First-principles data

Cd3 Hg1 S1 Te3 (P3m1)
functional: r²SCAN+rVV10
cell volume V (8 atoms): 257.0 Å³

cubic lanthanum trihydride
functional: PBE
unit-cell volume: 172.8 Å³
number of formula units Z: 4
volume per atom: 10.80 Å³

P1 Se1 Si1 (Pnna)
functional: r²SCAN+rVV10
volume of the unit cell (Z = 8): 556.8 Å³
volume per atom: 23.20 Å³

potassium plumbate (K₂PbO₃) (Pnma)
functional: r2SCAN
conventional cell volume (24 atoms): 442.6 Å³

wurtzite SiGe
functional: r2SCAN
cell volume V: 85.74 Å³
number of atoms in the cell: 4

Cs2 Ge1 Hg1 Se4 (I4̄)
functional: PET-OMAD-S (machine-learned potential)
unit cell volume: 534.9 Å³
number of atoms in the cell: 16

C₁₁H₁₂N₄O₃S (P1̄)
functional: r²SCAN+rVV10
unit-cell volume (Z = 2): 584.7 Å³

Hf8 O36 Rb4 Sc1 Y11 (R3̄m)
functional: r²SCAN+rVV10
unit cell volume (hexagonal axes, Z = 3): 2516 Å³

Ag3 Bi2 K3 (R3̄m)
functional: PBEsol
unit cell volume (hexagonal axes): 740.4 Å³
number of formula units Z: 3
volume per atom: 30.85 Å³

As1 Ba4 I1 Se2 (P2/m)
functional: PET-MAD-S 1.6+D3(BJ) (machine-learned potential)
conventional cell volume (8 atoms): 303.6 Å³
volume per atom: 37.95 Å³

O9 Pb1 Si4 (C2)
functional: PBEsol
volume of the conventional unit cell (28 atoms): 311.7 Å³
volume per atom: 11.13 Å³

2H-silicon
functional: GFN1-xTB (tight binding)
unit cell volume: 88.12 Å³
number of atoms in the cell: 4

As1 Ru1 V1 (F4̄3m)
functional: r2SCAN
unit-cell volume: 190.1 Å³
number of atoms in the cell: 12

Hf1 Sb2 Sr1 (R3̄m)
functional: mBEEF
unit cell volume (hexagonal axes): 356.7 Å³
number of atoms in the cell: 12

Ba3 O4 Sr1 (Pm3̄m)
functional: rigid-ion Morse (force field)
unit cell volume: 159.6 Å³
number of formula units Z: 1
volume per atom: 19.95 Å³

Pd1 Rh1 Ti4 (P4/mmm)
functional: PBEsol
cell volume: 91.18 Å³
number of atoms in the cell: 6